- monoclinic Ta2VCN2 (No. 6): MS-PBEl unit cell volume 65.47 Å³, number of formula units Z 1, volume per atom 10.91 Å³
- monoclinic Ga2CrO5 (No. 12): r2SCAN+U unit cell volume 1614 Å³, number of formula units Z 20